| Formula | Space group | Theory | Remark | Magnetic moment [μB per formula unit] |
|---|---|---|---|---|
| VS$_{2}$ (vanadium disulfide) | I$\bar{4}$m2 | r2SCAN | - | 1.00 |
| Rb$_{3}$VO$_{4}$ (rubidium orthovanadate) | Pmmn | r2SCAN | - | 0.00 |
| Cd$_{2}$InSbS$_{2}$ | Imm2 | HSE06 | - | 0.00 |
| ZnBe2O3 | Cc | r2SCANh | - | 0.00 |
| TiSnWO7 | P21 | r2SCAN+rVV10 | - | 0.00 |
| IrCo$_{3}$ | P$\bar{6}$m2 | HSE06 | - | 6.51 |
| HfNi$_{6}$Zn | P$\bar{6}$m2 | r2SCAN+rVV10 | another spin order may be lower | 0.90 |
| Mn$_{2}$CrGeS$_{6}$ | R3 | HISS | - | 11.99 |
| 1T-silicon ditelluride | - | optB86b-vdW | - | 0.00 |
| LiHCO$_{3}$·H$_{2}$O | P1 | r2SCAN | - | 0.00 |
| ThUSb$_{2}$As$_{2}$ | I4/mmm | r2SCAN+rVV10 | - | 0.00 |
| Ta4CoAs | I422 | r2SCAN+rVV10 | - | 0.00 |